First-principles data

Calculations on LaY₃S₆ (P2₁/m) with r2SCAN yield a shear modulus G of 35.3 GPa, a Young's modulus of 91.5 GPa, a Poisson's ratio ν of 0.30, a crystal density of 4.12 g/cm3, a modulus of hydrostatic compression of 74.4 GPa and a universal anisotropic index of 0.23.
With HSE06 with spin–orbit coupling, we obtain for holes in CaBPO5 (P3121) a 300 K Seebeck coefficient when doped to 1e+18 carriers per cubic centimeter of 656 μV/K, a 300 K Seebeck coefficient when doped to 1e+19 carriers per cubic centimeter of 458 μV/K, a 300 K Seebeck coefficient when doped to 1e+20 carriers per cubic centimeter of 267 μV/K and a 300 K Seebeck coefficient when doped to 1e+21 carriers per cubic centimeter of 91 μV/K.
Calculations on Sr₆YMn(BO₃)₆ (P-1) with r²SCAN+U yield an O 2p electron count per atom (filled states) of 5.1 and an occupied O 2p band center relative to the valence band maximum of -3.23 eV.
Calculations on C₉H₁₁Br₂NO₂ (P-1) with r²SCAN+rVV10 yield an avg. Bader vol. (C) of 7.2 Å3, an avg. Bader vol. (H) of 5.7 Å3, an avg. Bader vol. (O) of 17.2 Å3, an avg. Bader vol. (N) of 9.8 Å3 and an avg. Bader vol. (Br) of 32.8 Å3.